According to r2SCAN meta-GGA, AsGa<sub>8</sub>N<sub>2</sub>P<sub>3</sub>Sb<sub>2</sub> (C2, #5) has a volume of the unit cell (32 atoms) of 625.3 Å³.